Computed values

## TmIrPd8 (P4/m, No. 83)
r²SCAN results
conventional cell volume: 155.2 Å³
number of atoms in the cell: 10

## CsBeF3 (Pnma, No. 62)
r²SCAN results
volume of the unit cell: 365.6 Å³
number of formula units Z: 4
volume per atom: 18.28 Å³

## TiVMoSe5 (P-1)
r2SCAN+rVV10 results
conventional cell volume: 648.6 Å³
number of atoms in the cell: 32
volume per atom: 20.27 Å³

## LaTl5S4 (C2/m, No. 12)
r²SCAN results
cell volume (Z = 2): 618.4 Å³

## BaPtCd (P-6m2)
PBEsol results
conventional cell volume: 83.47 Å³
number of atoms in the cell: 3
volume per atom: 27.82 Å³

## CsErO2 (Pbca, No. 61)
r2SCAN+rVV10 results
cell volume: 1428 Å³
number of formula units Z: 16
volume per atom: 22.32 Å³

## Re2SSeTe2 (P3m1)
HSE06+D3(BJ) results
cell volume V: 122.7 Å³
number of formula units Z: 1
volume per atom: 20.45 Å³

## Si4B2O11 (P-1)
r2SCAN+rVV10 results
unit cell volume: 254.3 Å³
number of formula units Z: 1
volume per atom: 14.96 Å³

## Ti10Ge7 (P-31m)
r²SCAN results
cell volume V (Z = 1): 271.0 Å³

## Sb2TeSe2 (R-3m)
r2SCAN+rVV10 results
volume of the conventional unit cell (hexagonal axes): 872.7 Å³
number of atoms in the cell: 30

## Ag8SnTe6 (Pmn21, No. 31)
r2SCAN+rVV10 results
conventional cell volume (Z = 2): 806.1 Å³
volume per atom: 26.87 Å³

## Ba2CaO3 (Immm, No. 71)
SevenNet-0 (machine-learned potential) results
conventional cell volume: 232.0 Å³
number of formula units Z: 2

## LaZrPO6 (P312, No. 149)
MACE-MPA-0 (machine-learned potential) results
unit cell volume (Z = 1): 116.8 Å³
volume per atom: 12.98 Å³

## Sc4In3N7 (Immm, No. 71)
PET-OMat-S+D3(BJ) (machine-learned potential) results
volume of the conventional unit cell: 332.0 Å³
number of formula units Z: 2

## AlVO3 (R3c, No. 161)
PET-OMat-S (machine-learned potential) results
volume of the unit cell (hexagonal axes): 291.8 Å³
number of formula units Z: 6
volume per atom: 9.726 Å³

## LuHfNbO6 (Pc, No. 7)
r²SCAN results
unit-cell volume: 210.2 Å³
number of atoms in the cell: 18